First-principles data

r2SCAN meta-GGA gives Cu2AlGaSTe3 (P1) a mean distance from Ga to its 4 nearest neighbours of 2.563 Å.